Hf4SiC2 in Cmcm, dilute Ru solute; r²SCAN; E_sol(Ru_Si): 0.24 eV; Si-site substitutional solution enthalpy of Ru at solute saturation: 1.45 eV; relaxation volume of Ru on the Si site: 2.1 Å^3